First-principles data

At the r2SCAN level, tetragonal NaMg2AlS4 (sodium magnesium aluminum sulfide) [#121] shows a unit-cell volume (Z = 2) of 362.9 Å³.

According to r2SCAN+U, monoclinic VF3 (vanadium fluoride) [#14] has a unit-cell volume (Z = 4) of 205.3 Å³.

According to r2SCAN, hexagonal Al2O3 (aluminum oxide) [#194] has a unit-cell volume (Z = 2) of 90.30 Å³.

At the r2SCAN+rVV10 level, hexagonal HgF2 (mercury fluoride) [#189] shows a cell volume V (Z = 3) of 113.4 Å³ and a volume per atom of 12.60 Å³.

According to r2SCAN, orthorhombic intermetallic ThMn7Pt24 [#38] has a unit cell volume (Z = 2) of 994.6 Å³.

At the SG4 level, tetragonal AgAlSe2 (silver aluminum selenide) [#115] shows a volume of the conventional unit cell (Z = 1) of 95.93 Å³.

At the PBEsol level, tetragonal In4AlPSb4 [#99] shows a unit-cell volume of 258.1 Å³ and a number of formula units Z of 1.

At the PBEsol level, tetragonal intermetallic FeNiCu2 [#119] shows a cell volume of 88.80 Å³ and a number of atoms in the cell of 8.

According to r2SCAN, cubic CsAlTiO4 (cesium aluminum titanium oxide) [#216] has a cell volume (Z = 4) of 551.9 Å³.

At the PBE level, Cs2CdCl3F [I4mm] shows a volume of the conventional unit cell of 463.8 Å³ and a number of atoms in the cell of 14.

At the r2SCAN+D3(BJ) level, NbReS4 [P-1] shows a unit-cell volume (12 atoms) of 228.1 Å³ and a volume per atom of 19.00 Å³.

At the PBEsol level, orthorhombic intermetallic Ag3InSn2 [#63] shows a unit cell volume (Z = 4) of 518.1 Å³.

At the r2SCAN level, rhombohedral PbSc2TiO6 (lead scandium titanium oxide) [#155] shows a volume of the conventional unit cell (hexagonal axes) of 384.5 Å³ and a number of atoms in the cell of 30.

According to r2SCAN+rVV10, orthorhombic Ca2CdO3 (calcium cadmium oxide) [#70] has a volume of the unit cell (96 atoms) of 1280 Å³ and a volume per atom of 13.33 Å³.

At the r2SCAN level, tetragonal Ba4RhO6 (barium rhodium oxide) [#139] shows a unit cell volume of 385.2 Å³ and a number of atoms in the cell of 22.

At the PET-OMat-S (machine-learned potential) level, tetragonal Dy2S2Te [#139] shows a unit cell volume (Z = 2) of 272.3 Å³.